First-principles data

orthorhombic Sn2MgO3 [Pmn21, orthorhombic]; r2SCAN+D3(BJ); unit-cell volume (12 atoms) 221.6 Å³
monoclinic RbCu3Te2 [C2/m, monoclinic]; r2SCAN+rVV10; unit-cell volume (24 atoms) 569.5 Å³
rhombohedral perovskite KNbO3; r2SCANh; unit-cell volume (hexagonal axes, 15 atoms) 193.5 Å³
hexagonal ScAg5 [P-62m, hexagonal]; r²SCAN; unit-cell volume (Z = 1) 107.1 Å³